{"formula": "PbBaOTe", "sg": "Pnma, No. 62", "xc": "r2SCAN+rVV10", "unit cell volume [Å³]": 460.0, "number of formula units Z": 4}